Calculated properties

DFT (r2SCAN) gives MgCu2SiS2Se2 in Fmm2 a lattice constant a of 7.804 Å, a lattice constant b of 7.828 Å, a lattice constant c of 10.55 Å, a density of 4.139 g/cm³ and a mean distance to the nearest neighbour of 2.261 Å.